AlNb3C2 in P63/mmc, no. 194 was studied in PBEsol, where its net magnetic moment equals 0.00 μB/formula unit. Ni5FeMn4 in P4/m, no. 83 was studied in r²SCAN, where its total magnetic moment equals 23.01 μB per formula unit. Within r2SCAN+rVV10, SnMnCuTe3 in P21/m, no. 11 is found to have a total spin moment of 4.28 μB/formula unit. Within r2SCAN+rVV10, SrN in C2/m, no. 12 is found to have a net moment of 0.00 μB per formula unit. Within PBE, Pb4O13S3 in I-4, no. 82 is found to have a net magnetic moment per formula unit of 0.00 μB. Cd3AgAu3Co in P4mm, no. 99 was studied in PBEsol (remark: another spin order may be lower), where its total spin moment equals 1.36 μB per formula unit. Within r2SCAN+rVV10, Fr2EuBr4 in I4/mmm is found to have a total spin moment per formula unit of 7.0 μB. Al4Ru3Ni in P4/mmm, no. 123 was studied in LDA, where its magnetic moment equals 0.00 μB/formula unit. Within vdW-DF-cx, PdMgBr6 in R3, no. 146 is found to have a total spin moment per formula unit of 0.00 μB. Be5Rh3 in I4/mmm, no. 139 was studied in PBE, where its net moment equals 0.00 μB/formula unit. Ti3Bi2La2O12 in I4/mmm, no. 139 was studied in r²SCAN, where its total magnetic moment equals 0.00 μB/formula unit. Hf2Ni3Si in R-3m was studied in r²SCAN, where its magnetic moment per formula unit equals 0.00 μB. MnAg4O3 in Ama2, no. 40 was studied in PBE+U, where its net moment per formula unit equals 0.00 μB. Within TM, CrNbTe5 in P21/m, no. 11 (remark: other calculations of this phase find no net moment) is found to have a net moment per formula unit of 2.85 μB. Within HSE06, Mn2SeS in P-6m2, no. 187 is found to have a total magnetic moment of 0.00 μB/formula unit. Within LDA, CuCo2Ru3 in P3m1, no. 156 (remark: another spin order may be lower) is found to have a net moment of 2.93 μB/formula unit. Within r2SCAN+U, RbFePdF6 in Pmmm is found to have a net magnetic moment of 0.00 μB per formula unit. Within r²SCAN, Ni5CoFe2 in Pmmm, no. 47 (remark: another spin order may be lower) is found to have a net moment of 11.42 μB/formula unit. Within r2SCAN+U, In8Mn3CdO16 in P-4m2, no. 115 (remark: the magnetic order is undecided) is found to have a magnetic moment per formula unit of 5.00 μB. Within r2SCAN+rVV10, Sc3GeTe2 in P-3m1, no. 164 is found to have a total spin moment per formula unit of 0.00 μB. Al4Eu in I4/mmm, no. 139 was studied in r²SCAN, where its magnetic moment equals 7.00 μB per formula unit. Within LDA, Heusler GaCo2Fe is found to have a magnetic moment per formula unit of 4.94 μB. Co7Si in Fm-3m, no. 225 was studied in r²SCAN, where its magnetic moment equals 11.54 μB per formula unit. Cu3Al2Te4I in I-4m2 was studied in r2SCANh, where its total magnetic moment equals 0.00 μB per formula unit.